1. scandium palladium sulfide (Sc2PdS) [Cmcm, No. 63]: r2SCAN+rVV10 total magnetic moment per formula unit 0.00 μB
2. RbPrO2 [R-3m]: r2SCAN+rVV10 (remark: 4f moments left out) total magnetic moment per formula unit 0.00 μB
3. platinum copper germanide (Pt4Cu3Ge) [P4/mmm, No. 123]: r2SCAN meta-GGA total magnetic moment per formula unit 0.00 μB
4. thorium ruthenium silicide (ThRu2Si2) [I4/mmm, No. 139]: r2SCAN meta-GGA total magnetic moment per formula unit 0.00 μB
5. LaMn2Co3 intermetallic [P6/mmm, No. 191]: DFT (PBEsol) (remark: doubtful; another spin order may be lower) total magnetic moment per formula unit 6.76 μB
6. thallium iron sulfide (TlFeS2) [I-4m2, No. 119]: r2SCAN meta-GGA total magnetic moment per formula unit 0.00 μB
7. titanium gallium oxide (TiGaO3) [R3c, No. 161]: revTPSS (remark: another spin order may be lower) total magnetic moment per formula unit 0.99 μB
8. TiNiGa intermetallic [P-62m, No. 189]: r2SCAN meta-GGA (remark: the magnetic order is undecided) total magnetic moment per formula unit 0.4 μB
9. Ba2YCu2CoO7 [Pmmm]: r2SCAN meta-GGA total magnetic moment per formula unit 0.00 μB
10. bismuth indium telluride (BiInTe3) [P3m1, No. 156]: r2SCAN+rVV10 total magnetic moment per formula unit 0.00 μB
11. sodium beryllium arsenide (NaBeAs) [P6_3/mmc, No. 194]: HSE06 hybrid DFT total magnetic moment per formula unit 0.00 μB
12. SrCu2GeSe4 [Ama2, No. 40]: HSE06 hybrid DFT total magnetic moment per formula unit 0.00 μB
13. sodium manganese sulfide (Na2MnS2) [Ibam, No. 72]: DFT-LDA (remark: not the ground state) total magnetic moment per formula unit 5.0 μB
14. MnV4W intermetallic [F-43m, No. 216]: LAK (remark: another spin order may be lower) total magnetic moment per formula unit 1.67 μB
15. barium bismuth oxide (BaBi4O9) [P2/c, No. 13]: r2SCAN meta-GGA total magnetic moment per formula unit 0.00 μB
16. schafarzikite-type zinc antimonite: r2SCAN+rVV10 total magnetic moment per formula unit 0.00 μB